Within G0W0@r2SCAN, with spin-orbit coupling where it matters, averaged at 300 K, cubic BAs (F-43m) (start: r²SCAN, carriers: holes) is found to have a mean hole mass by G0W0 of 0.34 mₑ.